* As4 Ba1 Ca1 Cu3 Fe1 in Cmmm: r2SCAN E_surf for the lowest-energy termination of the most easily formed face 0.45 J m-2